Computed values

NbAsP (space group Cm) by DFT (LDA) (remark: doubtful: it includes the strain energy of another functional's geometry) -> excess enthalpy over a mechanical mixture of C2/m NbAs2 and C2/m NbP2 16.07 meV/atom